Calculated properties

We ran DFT (r2SCAN) on Ga2B2P3Sb (R3m, No. 160) and found that its cell volume per atom is 17.6 Å³ per atom.

When Cu4Te5S (Pmmn, No. 59) is calculated with phonons alone in r2SCAN, at 300 K, the r2SCAN electron mean free path at 300 K is 2.4 nm.

We ran r2SCAN+rVV10 on amorphous Te51Ge26Si23 (remark: a learned potential made the glass; this method failed its lab check; its conductivities tend to be low) and found that its AF thermal conductivity at 600 K is 0.140 W m⁻¹ K⁻¹.

We ran DFT (r2SCAN) on La2Y3Sc (C2/c) and found that its nearest-neighbour bond length d(Y–Sc) is 3.25 Å and its shortest La–La bond length is 3.48 Å.

We ran DFT (r2SCAN) on TiNbCu (P21/m) and found that its Nb quadrupolar coupling magnitude is 69.2 MHz, its highest pure quadrupole resonance frequency of niobium is 11.5 MHz, its Cu-site Vzz is 2.78 ×10²¹ V/m², its EFG asymmetry parameter η at the Cu site is 0.41, its Cu quadrupolar coupling magnitude is 14.8 MHz and its highest pure quadrupole resonance frequency of copper is 7.60 MHz.

We ran DFT (r2SCAN) on GaAl3N4 (Pm) and found that its electron Fröhlich coupling constant is 0.654, its Eb (electron polaron) is 70 meV, its e⁻ polaron eff. mass is 0.33 m₀, its Fröhlich α (holes) is 1.67, its hole polaron binding energy is 182 meV and its hole polaron effective mass is 2.6 m₀.

When ZrTi2V6 (C2/m, No. 12) (at 10 GPa) is calculated with DFT-PBEsol, the maximum first-shell Ti–neighbour separation r_max is 2.999 Å and the relative volume change is -5.894 %.

We ran r2SCAN+U on Nd2Co(SO4)2(TeO3)2 (P-1, No. 2) and found that its O rms displacement from equilibrium along a, ⟨u_a²⟩^(1/2), at 298 K is 0.126 Å, its b-axis RMS displacement of O at 298 K is 0.123 Å and its root mean square atomic displacement (O, ∥ c, 298 K) is 0.115 Å.